Calculated properties

According to DFT-r2SCAN, a neutral La monovacancy in BaLaNO (space group Pmc2_1) (32-atom cell) has a total spin magnetic moment of the cell of 3 μB and a largest local magnetic moment (spin contribution) of 0.645 μB.
At the PBEsol+SOC level, Nb replacing In in monoclinic indium tantalate (1 in 4) shows a total spin magnetic moment of the cell of 1.985 μB, a largest local magnetic moment (spin contribution) of 1.244 μB and a largest absolute orbital contribution to an atom's magnetic moment of 0.118 μB.
According to optB88-vdW, a neutral N monovacancy (site 4 of 7) in InGa2Al4N7 (space group R3m) (42-atom cell) has a total spin magnetic moment of the cell of 1 μB and a largest local magnetic moment (spin contribution) of 0.104 μB.
At the DFT-PBEsol level, a neutral C monovacancy in CrHfCN (space group Cm) (32-atom cell) (remark: doubtful: the moment doesn't fit the electron count, so bands are partly filled on this k-mesh) shows a total spin magnetic moment of the cell of 1.059 μB and a largest local magnetic moment (spin contribution) of 1.827 μB.
At the DFT-PBEsol level, Mo replacing Al in zinc aluminate spinel (space group Fd-3m) (1 in 8) shows a total spin magnetic moment of the cell of 3 μB and a largest local magnetic moment (spin contribution) of 1.827 μB.
At the r2SCAN+D3(BJ)-ATM level, O substituting for F (next to 8 F, 1 La, 1 Na and 2 Sr) in NaSrLaF6 (space group P3) (8.33% O) shows a total spin magnetic moment of the cell of 1 μB and a largest local magnetic moment (spin contribution) of 0.908 μB.
At the DFT-PBEsol level, a neutral P monovacancy (site 4 of 5) in InGaAl3P5 (space group Cm) (30-atom cell) (remark: doubtful: the moment doesn't fit the electron count, so bands are partly filled on this k-mesh) shows a total spin magnetic moment of the cell of 0.876 μB and a largest local magnetic moment (spin contribution) of 0.053 μB.
At the DFT-r2SCAN level, Ga replacing In in hexagonal gadolinium indate (1 in 6) shows a total spin magnetic moment of the cell of 42 μB and a largest local magnetic moment (spin contribution) of 6.925 μB.
According to DFT-r2SCAN, Gd substituting for Lu in FrLuS2 (space group P63/mmc) (1 in 8) has a total spin magnetic moment of the cell of 7 μB and a largest local magnetic moment (spin contribution) of 6.762 μB.
At the BLYP level, a neutral Mg monovacancy (site 2 of 3) in CaMg6VO8 (space group P4/mmm) (32-atom cell) shows a total spin magnetic moment of the cell of 4 μB and a largest local magnetic moment (spin contribution) of 1.812 μB.
At the r2SCAN+rVV10 level, Co replacing Cr in CrIr7 (space group Fm-3m) (1 in 4) (remark: doubtful) shows a total spin magnetic moment of the cell of 8.037 μB.
At the DFT-r2SCAN level, Gd substituting for In in chalcopyrite CuInS2 (space group I-42d) (1 in 8) shows a total spin magnetic moment of the cell of 7 μB and a largest local magnetic moment (spin contribution) of 6.791 μB.
According to DFT-r2SCAN, As replacing S in Cu2InBS4 (space group I-4) (1 in 20) has a total spin magnetic moment of the cell of 1 μB and a largest local magnetic moment (spin contribution) of 0.151 μB.
According to mBJ, Ir replacing Ta (site 1 of 2) in YLuTa2O8 (space group C2) (1 in 4) has a total spin magnetic moment of the cell of 2 μB and a largest local magnetic moment (spin contribution) of 1.201 μB.
At the DFT-r2SCAN level, In replacing Pb (site 3 of 3) in Pb3TiSn2O9 (space group P3m1) (1 in 6) (remark: doubtful: the moment doesn't fit the electron count, so bands are partly filled on this k-mesh) shows a total spin magnetic moment of the cell of 0.518 μB and a largest local magnetic moment (spin contribution) of 0.232 μB.
At the DFT-PBEsol level, Al replacing Zn (site 2 of 2) in CdZn2S3 (space group P6_3mc) (1 in 16) (remark: doubtful: the moment doesn't fit the electron count, so bands are partly filled on this k-mesh) shows a total spin magnetic moment of the cell of 0.520 μB and a largest local magnetic moment (spin contribution) of 0.024 μB.
At the AM05 level, a neutral N monovacancy (next to 1 Al, 2 Ga and 1 Sc) in Sc3Ga3Al2N8 (space group P-4) (32-atom cell) (remark: doubtful: the moment doesn't fit the electron count, so bands are partly filled on this k-mesh) shows a total spin magnetic moment of the cell of 0.585 μB and a largest local magnetic moment (spin contribution) of 0.095 μB.
According to r2SCAN+rVV10, Ag replacing Cu in CuWO3F2 (space group P2_1/m) (1 in 4) has a total spin magnetic moment of the cell of 4 μB and a largest local magnetic moment (spin contribution) of 0.775 μB.
According to DFT-r2SCAN, Tl replacing Hg in HgGaAlS3Se (space group P1) (1 in 5) has a total spin magnetic moment of the cell of 1 μB and a largest local magnetic moment (spin contribution) of 0.206 μB.
At the DFT-PBEsol level, Au replacing Sc (site 1 of 2) in Y3ScO6 (space group R-3) (1 in 4) shows a total spin magnetic moment of the cell of 2 μB and a largest local magnetic moment (spin contribution) of 0.847 μB.
At the DFT-PBEsol level, a neutral La-on-Fe antisite in La2FeAlO6 (space group R-3) (40-atom cell) (remark: not the ground state) shows a total spin magnetic moment of the cell of 15 μB and a largest local magnetic moment (spin contribution) of 3.851 μB.